Simulation summary

r2SCAN+U+SOC predicts that holes in Na2NiO2 (space group Cmc2_1) has a largest ratio of power factor to scattering time at 300 K of 37 ×10¹⁰ W/(m K² s), a largest ratio of power factor to scattering time at 600 K of 52 ×10¹⁰ W/(m K² s) and a largest ratio of power factor to scattering time at 900 K of 57 ×10¹⁰ W/(m K² s).

r2SCAN+SOC gives electron carriers in Sr2TaO3N (space group Cmcm) a largest ratio of power factor to scattering time at 300 K of 9.5 ×10¹⁰ W/(m K² s), a largest ratio of power factor to scattering time at 600 K of 18 ×10¹⁰ W/(m K² s) and a largest ratio of power factor to scattering time at 900 K of 26 ×10¹⁰ W/(m K² s).

r2SCAN+SOC predicts that electron carriers in Nb2Ru3Sn2 (space group R3m) (remark: The undoped crystal's own electrons and holes change the coefficient by 10 μV/K or more up to 10¹⁸ per cm³ at 300 K, up to 10¹⁹ at 600 K and up to 10²⁰ at 900 K, and the second set's often at heavier doping and lower temperature too. Those values hang on the gap, and on giving electrons and holes the same relaxation time. HSE06 gives these bands a gap of 0.69 eV) has a largest ratio of power factor to scattering time at 300 K of 7.3 ×10¹⁰ W/(m K² s), a largest ratio of power factor to scattering time at 600 K of 18 ×10¹⁰ W/(m K² s) and a largest ratio of power factor to scattering time at 900 K of 27 ×10¹⁰ W/(m K² s).

HSE06+SOC predicts that electron carriers in TlIn3S5 (space group C2/m) has a peak τ-scaled power factor σS²/τ at 300 K under the constraint abs(S) ≥ 100 μV K⁻¹ of 8.3 ×10¹⁰ W/(m K² s).

r2SCAN+SOC predicts that electron carriers in Ba3SrTa2O9 (space group P6_3/m) has a largest ratio of power factor to scattering time at 900 K of 14 ×10¹⁰ W/(m K² s).

r2SCAN+SOC predicts that holes in β-Ga2O3 (space group C2/m) has a largest ratio of power factor to scattering time at 300 K of 25 ×10¹⁰ W/(m K² s), a largest ratio of power factor to scattering time at 600 K of 35 ×10¹⁰ W/(m K² s) and a largest ratio of power factor to scattering time at 900 K of 37 ×10¹⁰ W/(m K² s).

r2SCAN+SOC predicts that holes in coesite (SiO2) (space group C2/c) has a largest ratio of power factor to scattering time at 300 K of 10 ×10¹⁰ W/(m K² s), a largest ratio of power factor to scattering time at 600 K of 19 ×10¹⁰ W/(m K² s) and a largest ratio of power factor to scattering time at 900 K of 22 ×10¹⁰ W/(m K² s).

HSE06+SOC gives electrons in AgAuS (space group P21/m) a largest ratio of power factor to scattering time at 300 K of 2.6 ×10¹⁰ W/(m K² s), a largest ratio of power factor to scattering time at 600 K of 6.9 ×10¹⁰ W/(m K² s) and a largest ratio of power factor to scattering time at 900 K of 12 ×10¹⁰ W/(m K² s).

HSE06+SOC gives electrons in In6Se7 (space group P21/m) a largest ratio of power factor to scattering time at 300 K of 5.3 ×10¹⁰ W/(m K² s), a largest ratio of power factor to scattering time at 600 K of 17 ×10¹⁰ W/(m K² s) and a largest ratio of power factor to scattering time at 900 K of 29 ×10¹⁰ W/(m K² s).

HSE06+SOC predicts that electrons in Cd2SeS (space group P-4m2) has a largest ratio of power factor to scattering time at 300 K of 1.5 ×10¹⁰ W/(m K² s), a largest ratio of power factor to scattering time at 600 K of 4.1 ×10¹⁰ W/(m K² s) and a largest ratio of power factor to scattering time at 900 K of 7.4 ×10¹⁰ W/(m K² s).

r2SCAN+SOC gives electrons in Ag2CdGeO4 (space group I-4) (remark: The undoped crystal's own electrons and holes change the coefficient by 10 μV/K or more up to 10¹⁹ per cm³ at 300 K, up to 10²⁰ at 600 K and up to 10²⁰ at 900 K, and the second set's often at heavier doping and lower temperature too. Those values hang on the overlap, and on giving electrons and holes the same relaxation time. r2SCAN can close a real gap. HSE06 gives these bands a gap of 0.83 eV) a largest ratio of power factor to scattering time at 300 K of 1.4 ×10¹⁰ W/(m K² s), a largest ratio of power factor to scattering time at 600 K of 4.4 ×10¹⁰ W/(m K² s) and a largest ratio of power factor to scattering time at 900 K of 8.3 ×10¹⁰ W/(m K² s).

HSE06+SOC gives electrons in Bi2GeTe4 (space group R-3m) a peak τ-scaled power factor σS²/τ at 300 K under the constraint abs(S) ≥ 100 μV K⁻¹ of 2.5 ×10¹⁰ W/(m K² s), a peak τ-scaled power factor σS²/τ at 600 K under the constraint abs(S) ≥ 100 μV K⁻¹ of 6.9 ×10¹⁰ W/(m K² s) and a peak τ-scaled power factor σS²/τ at 900 K under the constraint abs(S) ≥ 100 μV K⁻¹ of 24 ×10¹⁰ W/(m K² s).